DFT results

Within r²SCAN, NaRa4CuO4(CO3)2 (I-42m) is found to have a splitting of the top two valence bands of 0.19 eV.

Y2IrPd (P4/mmm) was studied in r²SCAN, where its orbital-resolved DOS at EF for Y 4d (eV⁻¹ per Y atom) equals 0.44, its orbital-resolved DOS at EF for Ir 5d (eV⁻¹ per Ir atom) equals 0.24 and its orbital-resolved DOS at EF for Pd 4d (eV⁻¹ per Pd atom) equals 0.18.

Within r²SCAN, ScMnSi (P-62m) is found to have a heat of formation of -0.7 eV per atom.

Ti3Mn3Ge2Si (P-62m) was studied in r2SCAN + spin-orbit coupling, where its spin magnetization equals 0.66 T.

Within r²SCAN, Ca4GeS5 (I4) is found to have a stiffness matrix element C11 of 124 GPa, a stiffness matrix element C12 of 29.5 GPa, a stiffness matrix element C13 of 19.9 GPa, a stiffness matrix element C33 of 128 GPa, a stiffness matrix element C44 of 26.6 GPa and a stiffness matrix element C66 of 40.2 GPa.

Within r²SCAN, Li3Ga3Te2S4 (I-42d) is found to have a shear modulus of 20 GPa and a Young's modulus of 51 GPa.

ScRuRh2B (P4/mmm) was studied in r²SCAN, where its heat of formation equals -0.6 eV per atom.

SrCu2(SeO3)2Cl2 (P2_1) was studied in r2SCAN+U, where its max. atomic moment equals 0.70 μ_B, its saturation magnetization equals 0.00 T and its ferromagnetic stabilization energy relative to the lowest competing magnetic order equals -7 meV per magnetic atom.

MgMnTi(PO4)3 (Cc) was studied in PBEsol+U (remark: signs depend on the cell's orientation), where its piezo constant e31 equals 0.19 C/m2, its piezo constant e32 equals -0.05 C/m2, its piezo constant e33 equals 0.18 C/m2 and its piezo constant e35 equals -0.04 C/m2.

Within r²SCAN, BaLa2FeN4 (Cmcm) is found to have a shear modulus of 45.7 GPa, a Young's modulus of 119 GPa, a Poisson's ratio (μ) of 0.30, a theoretical density of 6.17 g/cm3, a bulk modulus B of 98.1 GPa and a universal elastic anisotropy index of 0.58.

Be2CuInTe4 (I-42m) was studied in r²SCAN, where its theoretical min. direct gap equals 1.543 eV.

Sc6Mn2Ga (Immm) was studied in r²SCAN, where its cell volume per atom equals 21 Å³ per atom.

A native Zr interstitial in Mg4ZrN4 (P-1) was studied in HSE, where its transition level ε(4+/3+) measured from the VBM equals 1.56 eV and its transition level ε(4+/3+) measured down from the CBM equals 0.85 eV.

Within r²SCAN, LiCu6Al6 (Immm) is found to have a mean Bader effective charge QB of Li of 0.88 e, a mean Bader effective charge QB of Cu of -1.23 e and a mean Bader effective charge QB of Al of 1.08 e.

ordered Ba0.25Sr0.75S (P4/mmm) was studied in PET-MAD-S 1.6+D3(BJ) (machine-learned potential), where its cell volume per atom equals 29 Å³ per atom.

WPd12In3 (P4/mmm) was studied in r²SCAN, where its DOS at the Fermi level (SOC included) equals 0.39 per eV per atom.